Ir<sub>5</sub>Mn (Cmmm) by PBEsol -> total magnetic moment 1.78 μB per formula unit
CoFeGe₂ (R3m) by r²SCAN (remark: the magnetic order is undecided) -> total magnetic moment 4.14 μB per formula unit
CrPt<sub>5</sub> (Cmmm) by HSE06 (remark: other calculations of this phase find no net moment) -> total magnetic moment 4.48 μB per formula unit
In<sub>19</sub>Se<sub>18</sub> (P-6m2) by r2SCAN+rVV10 -> total magnetic moment 0.00 μB per formula unit
AlAuCuMn (F-43m) by r²SCAN -> total magnetic moment 3.92 μB per formula unit
Br<sub>3</sub>Mo (R-3c) by PBEsol (remark: not the ground state; doubtful: two programs disagree under PBEsol) -> total magnetic moment 3.0 μB per formula unit
Ni<sub>7</sub>Ta (Fm-3m) by optB86b-vdW (remark: another spin order may be lower) -> total magnetic moment 0.71 μB per formula unit
Cr<sub>3</sub>Pt<sub>12</sub>Ta (P4/mmm) by r²SCAN -> total magnetic moment 9.53 μB per formula unit
As<sub>7</sub>Cu<sub>9</sub>La<sub>2</sub>Ni<sub>3</sub> (P-6) by PBE -> total magnetic moment 0.00 μB per formula unit
Cr<sub>4</sub>FeMgO<sub>8</sub> (Cm) by r2SCAN+U -> total magnetic moment 2.00 μB per formula unit
Rb2Si4O9 (R-3m) by r²SCAN -> total magnetic moment 0.00 μB per formula unit
LaO<sub>6</sub>RuSr<sub>2</sub> (R-3) by PBEsol+SOC (remark: not the ground state) -> total magnetic moment 2.98 μB per formula unit
FeVF4 (Cmmm) by r2SCAN+U -> total magnetic moment 1.00 μB per formula unit
CaCo<sub>2</sub>Li<sub>9</sub> (P6/mmm) by PBEsol (remark: another spin order may be lower) -> total magnetic moment 2.71 μB per formula unit
AsB<sub>2</sub>Fe<sub>4</sub>Ni (I4/mcm) by PBE (remark: another spin order may be lower) -> total magnetic moment 6.58 μB per formula unit
MoN<sub>4</sub>V<sub>3</sub> (P6<sub>3</sub>/mmc) by PBE -> total magnetic moment 0.00 μB per formula unit
1T-S<sub>2</sub>V (P-3m1) by LDA -> total magnetic moment 0.00 μB per formula unit
Ti8C7 (P-3m1) by r²SCAN (remark: the magnetic order is undecided) -> total magnetic moment 1.17 μB per formula unit
HfMn<sub>2</sub>Zn<sub>3</sub> (P4/mmm) by LDA (remark: not the ground state) -> total magnetic moment 5.60 μB per formula unit
O<sub>3</sub>PdTe (P2<sub>1</sub>/m) by optB88-vdW -> total magnetic moment 0.00 μB per formula unit
D019 Co<sub>3</sub>Mo (P6<sub>3</sub>/mmc) by RPBE (remark: other calculations of this phase find no net moment) -> total magnetic moment 0.96 μB per formula unit
EuInRh (Pnma) by r²SCAN -> total magnetic moment 7.0 μB per formula unit
LiO<sub>4</sub>V<sub>3</sub> (I4/mmm) by r2SCAN+U (remark: the magnetic order is undecided) -> total magnetic moment 0.00 μB per formula unit
BrCs<sub>3</sub>Te (Cmcm) by r2SCAN+rVV10 -> total magnetic moment 0.00 μB per formula unit